{"compound": "Sc₅Ti", "space_group": "Cmmm", "method": "r2SCAN meta-GGA", "volume of the conventional unit cell [Å³]": 286.3, "number of atoms in the cell": 12, "volume per atom [Å³]": 23.86}